Calculated properties

Calculations on rhombohedral BaBiO3 with HISS yield a conventional cell volume (hexagonal axes) of 485.0 Å³, a number of atoms in the cell of 30 and a volume per atom of 16.17 Å³. With r²SCAN, we obtain for zinc-blende InBi a conventional cell volume (Z = 4) of 308.5 Å³. Calculations on RuAuCd2In2 (space group P4/mmm) with HSE12s yield a conventional cell volume (Z = 4) of 539.7 Å³ and a volume per atom of 22.49 Å³. With r2SCAN+rVV10, we obtain for ZnSi2As2 (space group I41/amd) a conventional cell volume (20 atoms) of 421.6 Å³. With PBE+D3(BJ), we obtain for HgCdSeTe (space group Pmm2) a conventional cell volume (4 atoms) of 128.5 Å³. Calculations on LaMoN3 (space group R3c) with r2SCAN+rVV10 yield a conventional cell volume (hexagonal axes) of 389.7 Å³ and a number of formula units Z of 6. With r²SCAN, we obtain for Co2Ga3 (space group P-3m1) a conventional cell volume of 66.81 Å³ and a number of atoms in the cell of 5. Calculations on TmCo2Ge3 (space group Pbcm) with GGA-PBE yield a conventional cell volume (24 atoms) of 378.7 Å³.